Rb2In2(Te4O10)(TeO3)2 (P-1, no. 2) / r²SCAN+D4 / cell volume V: 451.9 Å³ / number of atoms in the cell: 26
TaP2 (Immm, no. 71) / WC / cell volume V: 190.7 Å³ / number of atoms in the cell: 12
GeSi5 (C222, no. 21) / DFT-HSE06 / cell volume V: 490.7 Å³ / number of atoms in the cell: 24
Fr2MoOCl5 (I4mm) / r²SCAN+U+rVV10 / cell volume V: 540.7 Å³ / number of formula units Z: 2 / volume per atom: 30.04 Å³
SiC (Cm, no. 8) / DFT-PBEsol / cell volume V (Z = 8): 174.3 Å³ / volume per atom: 10.89 Å³
YSn2 (I41/amd, no. 141) / r²SCAN+SOC / cell volume V (Z = 4): 342.5 Å³
TiNbCo4 (F-43m) / vdW-DF2 / cell volume V (Z = 4): 315.4 Å³
ordered Hf0.5Ti0.5O2 (P2/c, no. 13) / DFT-r2SCAN / cell volume V: 125.6 Å³ / number of atoms in the cell: 12
TaVN2 (P-6m2) / DFT (LDA) / cell volume V: 37.53 Å³ / number of atoms in the cell: 4
TiF3 (I41) / r²SCAN+U / cell volume V: 704.0 Å³ / number of formula units Z: 8
SrZnF4 (Cmcm, no. 63) / PET-OMat-S (machine-learned potential) / cell volume V (24 atoms): 361.4 Å³
Cu2HgSnTe4 (Fmm2, no. 42) / DFT-PBEsol / cell volume V: 942.8 Å³ / number of formula units Z: 4
NiRh2Ga3 (P4/mmm, no. 123) / DFT-r2SCAN / cell volume V: 78.12 Å³ / number of formula units Z: 1
Pb2ZrTiO6 (P4mm, no. 99) / DFT-PBEsol / cell volume V: 135.4 Å³ / number of atoms in the cell: 10
Hf3W5N8 (Pmm2) / PET-OMat-S (machine-learned potential) / cell volume V: 171.0 Å³ / number of atoms in the cell: 16
MoPt2Ag (P4/mmm, no. 123) / OFR2 / cell volume V (4 atoms): 61.73 Å³ / volume per atom: 15.43 Å³
Mg6AlSn (Amm2, no. 38) / BLYP / cell volume V: 367.8 Å³ / number of atoms in the cell: 16
AgPS3 (C2/m, no. 12) / PET-MAD-S 1.6 (machine-learned potential) / cell volume V (20 atoms): 442.2 Å³
BaSrAg2P2 (P-3m1, no. 164) / DFT-r2SCAN / cell volume V: 148.2 Å³ / number of formula units Z: 1
TlPbXeF3 (P4/nmm) / r²SCAN+rVV10 / cell volume V (12 atoms): 308.3 Å³
BaNiGe2 (Cmcm, no. 63) / DFT-PBEsol / cell volume V (16 atoms): 335.7 Å³
IrCu (P4/mmm, no. 123) / DFT-PBE / cell volume V (2 atoms): 26.88 Å³ / volume per atom: 13.44 Å³
PtPd6Au (P4/mmm, no. 123) / EAM (force field) / cell volume V (Z = 1): 119.5 Å³ / volume per atom: 14.94 Å³
RbAgCoO2 (Cccm) / PBE+U / cell volume V (40 atoms): 670.4 Å³